First-principles data

SiH/antimonene heterobilayer by HSE06 with r2SCAN's spin-orbit shift → calculated band gap E_g of antimonene 1.466 eV, calculated band gap E_g of SiH 2.907 eV
Mg(OH)2/Sb2Te3 heterobilayer by HSE06 with r2SCAN's spin-orbit shift → calculated band gap E_g of Sb2Te3 0.718 eV, calculated band gap E_g of Mg(OH)2 4.69 eV
MgBr2/PtSeS heterobilayer by HSE06 with r2SCAN's spin-orbit shift → calculated band gap E_g of PtSeS 2.11 eV, calculated band gap E_g of MgBr2 5.90 eV
CdCl2/In2Se3-up heterobilayer by HSE06 with r2SCAN's spin-orbit shift → calculated band gap E_g of In2Se3-up 1.50 eV, calculated band gap E_g of CdCl2 5.39 eV
PtSe2 on SnS2 by HSE06 with r2SCAN's spin-orbit shift → calculated band gap E_g of SnS2 2.457 eV, calculated band gap E_g of PtSe2 1.741 eV
MoTeS on MoS2 by HSE06 with r2SCAN's spin-orbit shift → calculated band gap E_g of MoS2 2.07 eV, calculated band gap E_g of MoTeS 1.49 eV
CdPSe3/WSTe heterobilayer by HSE06 with r2SCAN's spin-orbit shift → calculated band gap E_g of WSTe 1.65 eV, calculated band gap E_g of CdPSe3 2.37 eV
MoSeS on WTeS by HSE06 with r2SCAN's spin-orbit shift → calculated band gap E_g of WTeS 1.649 eV, calculated band gap E_g of MoSeS 1.938 eV
HfSe2 on MoTeS by HSE06 with r2SCAN's spin-orbit shift → calculated band gap E_g of MoTeS 1.49 eV, calculated band gap E_g of HfSe2 1.13 eV
WSSe on ZrSe2 by HSE06 with r2SCAN's spin-orbit shift → calculated band gap E_g of ZrSe2 1.08 eV, calculated band gap E_g of WSSe 1.90 eV
PtTe2/WS2 heterobilayer by HSE06 with r2SCAN's spin-orbit shift → calculated band gap E_g of WS2 2.04 eV, calculated band gap E_g of PtTe2 0.646 eV
MoO3/MgAl2S4 heterobilayer by HSE06 with r2SCAN's spin-orbit shift (remark: unreliable, as it has next to no gap) → calculated band gap E_g of MgAl2S4 3.02 eV, calculated band gap E_g of MoO3 3.04 eV
MoTe2/WSi2N4 heterobilayer by HSE06 with r2SCAN's spin-orbit shift → calculated band gap E_g of WSi2N4 2.73 eV, calculated band gap E_g of MoTe2 1.37 eV
WSeTe/PtS2 heterobilayer by HSE06 with r2SCAN's spin-orbit shift → calculated band gap E_g of PtS2 2.62 eV, calculated band gap E_g of WSeTe 1.49 eV
PbO/GaS heterobilayer by HSE06 with r2SCAN's spin-orbit shift → calculated band gap E_g of GaS 3.30 eV, calculated band gap E_g of PbO 3.56 eV
HfS3/HfSeS heterobilayer by HSE06 with r2SCAN's spin-orbit shift → calculated band gap E_g of HfSeS 1.41 eV, calculated band gap E_g of HfS3 1.94 eV
ZrS2 on HfS2 by HSE06 with r2SCAN's spin-orbit shift → calculated band gap E_g of HfS2 2.01 eV, calculated band gap E_g of ZrS2 1.98 eV